Within DFT (r2SCAN), Mn₄FePt₅ intermetallic (#123) is found to have a net magnetic moment of 0.00 μB per formula unit.
K₂V₂O₅ (potassium vanadium oxide) (#9) was studied in r2SCAN+U, where its net magnetic moment equals 2.00 μB per formula unit.
LaZnSn (P-6m2) was studied in DFT (r2SCAN), where its net magnetic moment equals 0.00 μB per formula unit.
K2P3 (Fmmm) was studied in LAK, where its net magnetic moment equals 0.00 μB per formula unit.
BaSrS₂ (barium strontium sulfide) (#123) was studied in r2SCANh, where its net magnetic moment equals 0.00 μB per formula unit.
Within HSE06+D3, GaAlTe₄ (gallium aluminum telluride) (#8) is found to have a net magnetic moment of 0.00 μB per formula unit.
K₄O₁₂Te₃Zn (#166) was studied in DFT (r2SCAN), where its net magnetic moment equals 0.00 μB per formula unit.
Within DFT (r2SCAN), CoRhAl intermetallic (#216) (remark: another spin order may be lower) is found to have a net magnetic moment of 2.37 μB per formula unit.
Within r2SCAN+rVV10, AsTe2 (P-3m1) is found to have a net magnetic moment of 0.00 μB per formula unit.
Within r2SCAN+rVV10, Br₂CoPtS₂ (#166) (remark: the magnetic order is undecided) is found to have a net magnetic moment of 3.0 μB per formula unit.
Li5CoO4 (Aea2) was studied in r2SCAN+U, where its net magnetic moment equals 0.00 μB per formula unit.
Within DFT (r2SCAN), ThUPdPt5 (P4/mmm) (remark: the magnetic order is undecided) is found to have a net magnetic moment of 2.36 μB per formula unit.
Si2H2S3 (P-421c) was studied in r2SCAN+rVV10, where its net magnetic moment equals 0.00 μB per formula unit.
Pt₅Cu₂Ni intermetallic (#166) was studied in DFT (r2SCAN) (remark: another spin order may be lower), where its net magnetic moment equals 1.98 μB per formula unit.
Within hybrid DFT (HSE06), Cs2CdSnTe4 (C2/c) is found to have a net magnetic moment of 0.00 μB per formula unit.
Y₄Co₂Zn₃ intermetallic (#10) was studied in DFT (r2SCAN), where its net magnetic moment equals 1.32 μB per formula unit.
Within r2SCAN+rVV10, Na₃S₃SbSe (#161) is found to have a net magnetic moment of 0.00 μB per formula unit.
Ba3IrC (Pmmm) was studied in r2SCAN+rVV10, where its net magnetic moment equals 1.07 μB per formula unit.
RbFeH₄ (rubidium iron hydride) (#12) was studied in DFT (r2SCAN), where its net magnetic moment equals 0.00 μB per formula unit.
Sr₂NiRhO₆ (strontium nickel rhodium oxide) (#225) was studied in r2SCAN+U, where its net magnetic moment equals 0.00 μB per formula unit.
KBaVS₄ (potassium barium vanadium sulfide) (#82) was studied in DFT (PBE), where its net magnetic moment equals 0.00 μB per formula unit.
MnGaSn (I4/mmm) was studied in hybrid DFT (HSE06) (remark: other calculations of this phase find no net moment), where its net magnetic moment equals 3.45 μB per formula unit.
Within r2SCAN0, Mg₁₅NiO₁₆ (magnesium nickel oxide) (#131) is found to have a net magnetic moment of 2.00 μB per formula unit.
Within vdW-DF-cx, LaTe3 (P21/m) is found to have a net magnetic moment of 0.00 μB per formula unit.
Within DFT (r2SCAN), Li2CeO3 (C2/m) is found to have a net magnetic moment of 0.00 μB per formula unit.
Within DFT (r2SCAN), Cu7GaAl6O14 (R-3) is found to have a net magnetic moment of 0.00 μB per formula unit.
Within DFT (r2SCAN), La₃Ni₂In₃ intermetallic (#189) is found to have a net magnetic moment of 0.00 μB per formula unit.
Co₂O₇P₂ (#12) was studied in PBEsol+SOC (remark: other calculations of this phase find no net moment), where its net magnetic moment equals 5.99 μB per formula unit.
Within DFT (r2SCAN), ZrTaNi₆ intermetallic (#187) is found to have a net magnetic moment of 0.00 μB per formula unit.
Within DFT (r2SCAN), AsSeTh (#129) is found to have a net magnetic moment of 0.00 μB per formula unit.
Within DFT (r2SCAN), CdLa₂MnO₆ (cadmium lanthanum manganese oxide) (#148) (remark: another spin order may be lower) is found to have a net magnetic moment of 3.0 μB per formula unit.
Within r2SCAN+rVV10, PtHgZn intermetallic (#107) is found to have a net magnetic moment of 0.00 μB per formula unit.